Calculated properties

At the r²SCAN level, CaZr4Pd5 (P4/mmm) shows a C11 of 137 GPa, a C12 of 87.5 GPa, a C13 of 90.1 GPa, a C33 of 157 GPa, a C44 of 26.4 GPa and a C66 of 42.4 GPa.
At the r²SCAN level, La8Co4In (C2/m) shows a C11 of 52.6 GPa, a C12 of 29.4 GPa, a C13 of 24.7 GPa, a C22 of 55.1 GPa, a C23 of 39.3 GPa and a C33 of 59.9 GPa.